| Compound | Symmetry | Functional | Result |
|---|---|---|---|
| La2YRh4Sn3 | P-4m2 | r2SCAN | ρλ product along the least favorable axis 38.7 ×10⁻¹⁶ Ω m² |
| La₈Pd₅Pt | I-4 | r2SCAN | ρλ product along the least favorable axis 34.0 ×10⁻¹⁶ Ω m² |
| PdCu9Au2 | P4/mmm | r2SCAN | ρλ product along the least favorable axis 13.9 ×10⁻¹⁶ Ω m² |
| Zr2Fe5B4 | Fmmm | r2SCAN | ρλ product along the least favorable axis 22.1 ×10⁻¹⁶ Ω m²; current spin polarization 1 % |
| Sc₆Mg₇ | R-3m | r2SCAN | ρλ product along the least favorable axis 22.0 ×10⁻¹⁶ Ω m² |
| La₃AgGa | Cmcm | r2SCAN | ρλ product along the least favorable axis 48.2 ×10⁻¹⁶ Ω m²; current spin polarization -7 % |